Calculated properties

r2SCAN+U+rVV10 run on C₁₂H₁₈MnO₁₄S₂ in P1̄ finished: cell volume = 452.1 Å³, number of atoms in the cell = 47
PET-MAD-S 1.6 (machine-learned potential) run on Hg2SnS2Te in I4/mmm finished: cell volume (Z = 2) = 303.6 Å³
EAM (force field) run on MoTaW₂ in P4/mmm finished: cell volume (4 atoms) = 65.14 Å³
WC run on SrSnO₃ (strontium stannate) in R3̄c finished: cell volume (hexagonal axes) = 406.3 Å³, number of formula units Z = 6
r2SCAN+U run on Na₂GeO₃ (sodium germanate) in Cmc2₁ finished: cell volume = 330.0 Å³, number of atoms in the cell = 24
r2SCAN run on ZrTe2 in C2/m finished: cell volume = 326.4 Å³, number of atoms in the cell = 12
PBE run on Rb₂Pd in Fm3̄m finished: cell volume (Z = 4) = 556.2 Å³
r2SCAN run on K₂GeAs₂ in Ibam finished: cell volume (20 atoms) = 617.6 Å³, volume per atom = 30.88 Å³
r2SCAN run on beta-quartz silicon dioxide finished: cell volume = 123.0 Å³, number of formula units Z = 3
r2SCAN+D3(BJ) run on C₇H₈O₂S in P1̄ finished: cell volume (Z = 2) = 340.9 Å³
HSE06 run on CdPt₅Pd₂ in I4/mmm finished: cell volume = 247.1 Å³, number of formula units Z = 2
r2SCAN+D4 run on Bi₂SbSe₃ in P3̄m1 finished: cell volume = 358.2 Å³, number of atoms in the cell = 12
MACE-MPA-0 (machine-learned potential) run on Zn₇SSe₆ in Imm2 finished: cell volume = 650.1 Å³, number of atoms in the cell = 28
r2SCAN+D4 run on Cd₂ZnSe₃ in P31m finished: cell volume (12 atoms) = 316.4 Å³
r2SCAN run on BaY₃Ru in P6₃/mmc finished: cell volume (10 atoms) = 339.5 Å³
B3LYP run on Cs₂Cd₃Te₄ in Ibam finished: cell volume (Z = 4) = 1547 Å³, volume per atom = 42.97 Å³
MACE-MPA-0 (machine-learned potential) run on MgYCu₄ in F4̄3m finished: cell volume (Z = 4) = 383.0 Å³
HSE06+D3 run on monoclinic aluminum molybdate (remark: D3 may have made this false) finished: cell volume = 1952 Å³, number of atoms in the cell = 136
PBEsol run on KTlHfF6 in P312 finished: cell volume (Z = 1) = 182.0 Å³
PBE+U run on EuGa₄Al₈ in I4/mmm finished: cell volume = 489.8 Å³, number of formula units Z = 2
r2SCAN run on ScCoGe in P6̄2m finished: cell volume = 140.5 Å³, number of formula units Z = 3
LDA run on Ge₂SbInS₅ in P3m1 finished: cell volume (18 atoms) = 368.0 Å³, volume per atom = 20.44 Å³
PBEsol run on NbW4Mo in Amm2 (remark: doubtful: it relaxed to a cell whose proportions differ from the given one's by over 8%) finished: cell volume = 190.5 Å³, number of formula units Z = 2
PET-OMat-S (machine-learned potential) run on WMo in Ama2 finished: cell volume = 259.7 Å³, number of formula units Z = 8